{"compound": "La2MoO6", "space_group": "I-42m", "method": "r2SCAN", "valence-band Fröhlich constant": 5.67, "effective LO phonon energy ħω_LO [meV]": 51}
{"compound": "wolframite-type GaTaO4", "system": "uniaxial [100] strain of +1%, laterally clamped", "method": "r2SCAN", "εs": 21.9}
{"compound": "MoWSiGe3", "space_group": "No. 38", "system": "1/1 SL", "method": "r2SCAN", "formation energy [eV/atom]": -0.07}
{"compound": "Al12Si", "space_group": "No. 204", "method": "r2SCAN", "imaginary dielectric function ε2 (interband only) at 0.5 eV": 409, "imaginary dielectric function ε2 (interband only) at 0.75 eV": 231, "imaginary dielectric function ε2 (interband only) at 1 eV": 126, "imaginary dielectric function ε2 (interband only) at 1.25 eV": 65, "imaginary dielectric function ε2 (interband only) at 1.5 eV": 42, "imaginary dielectric function ε2 (interband only) at 2 eV": 19}